Task: estimate the r²SCAN result for LaZr2Cu (P4mm).
Answer: hyperbolic bandwidth 0.00 eV and interband ε_2 averaged over 800–2500 nm 57

Q: What does PBEsol+DMFT give for Cu₄As₆N₁₂O (I-43m)?
A: The largest persistent d-electron local moment in the paramagnet is 0.920 Bohr magnetons and the largest instantaneous d-shell magnetic moment is 0.971 Bohr magnetons.

Task: estimate the r²SCAN result for the (10-11) surface plane of BaAg₅ (P6/mmm) (outermost layer Ag, subsurface Ag and BaAg₂).
Answer: workfunction 3.82 eV

Task: estimate the r2SCAN+rVV10 result for Y2SnCl8 (C2/m).
Answer: calculated band gap 2.80 eV

Task: estimate the r2SCANh result for MgAl₂GeN₄ (I-42m).
Answer: atomic volume 11.0 Å³/atom

Q: What does PET-OMat-S (machine-learned potential) give for InGa₃PBi₃ (Pmm2)?
A: The bulk modulus B_0 is 38 GPa.

Q: What does r2SCAN+rVV10 give for K₅AuO₂I₂ (Pbam)?
A: The root-mean-square displacement of K along one axis at 0 K is 0.063 Å, the root-mean-square displacement of Au along one axis at 0 K is 0.036 Å, the root-mean-square displacement of O along one axis at 0 K is 0.066 Å and the root-mean-square displacement of I along one axis at 0 K is 0.047 Å.

Q: What does r²SCAN give for Zr₄ZnPd₁₇Ag₂ (I4mm)?
A: The a is 5.695 Å and the lattice parameter c is 23.46 Å.

Task: estimate the r2SCAN with HSE06 band edges result for a cadmium interstitial (Cdᵢ) in CdPdF₆ (R-3) (remark: further charges may be stable).
Answer: PL band width W(300 K) for hole capture by the +1 state 0.63 eV

Task: estimate the r2SCAN+rVV10 result for C20H8F10O4 (P-1).
Answer: energy separation between the two highest valence bands 0.01 eV

Q: What does HSE06 with spin–orbit coupling give for p-type conduction in Sr₂HfS₄ (Pbam)?
A: The maximum power factor divided by relaxation time at room temperature with a Seebeck coefficient magnitude of at least 100 μV/K is 3.9 ×10¹⁰ W/(m K² s).

Q: What does r2SCAN+D3(BJ) give for TiMo3S6Se2 (Pmm2)?
A: The mean density of states in a window of roughly ±0.4 eV centred on E_F is 0.335 states/eV per atom.